crystal & space group & method & result \\
\hline
Ca4Al2Sb2Se3 & P-3m1 & r²SCAN & unit cell volume (22 atoms) 598.8 Å³ \\
KAg2P4 & I4/mmm & r²SCAN & unit cell volume 311.8 Å³; number of atoms in the cell 14 \\
Ge4SSeTe2 & R3m & PET-MAD-S 1.6 (machine-learned potential) & unit cell volume (hexagonal axes, 24 atoms) 601.3 Å³; volume per atom 25.05 Å³ \\
Y2Ti3O9 & P212121 & r²SCAN & unit cell volume (56 atoms) 653.0 Å³ \\
HfZrTiN3 & P21/m & GGA-PBEsol & unit cell volume (Z = 2) 130.2 Å³ \\
Cu14ZnAl & Amm2 & r²SCAN & unit cell volume (32 atoms) 375.7 Å³ \\
AlB2-type CaSi2 & P6/mmm & HSE & unit cell volume (3 atoms) 60.92 Å³ \\
wurtzite MgTe & P63mc & PET-OMat-S (machine-learned potential) & unit cell volume 138.1 Å³; number of atoms in the cell 4 \\
NiAg & P-6m2 & GGA-PBEsol & unit cell volume 27.19 Å³; number of atoms in the cell 2 \\
Pb2HfSnO6 & I4mm & SevenNet-0 (machine-learned potential) & unit cell volume 286.5 Å³; number of atoms in the cell 20 \\
Ag2CdGeS2Se2 & C2 & PET-MAD-S 1.6 (machine-learned potential) & unit cell volume 392.9 Å³; number of formula units Z 2 \\
Sr8PtAu & C2/m & PET-OMat-S (machine-learned potential) & unit cell volume 946.5 Å³; number of formula units Z 2 \\
Mn2W3Sn & Cmmm & PET-OMat-S (machine-learned potential) & unit cell volume (12 atoms) 185.2 Å³ \\
Co2PtPd & P4/mmm & EAM (force field) & unit cell volume (Z = 2) 104.1 Å³ \\
Nb3C2As & P63/mmc & r2SCAN+D3(BJ) & unit cell volume 157.0 Å³; number of formula units Z 2 \\
BiSc2InN4 & P4/mmm & GGA-PBE & unit cell volume (Z = 1) 108.0 Å³ \\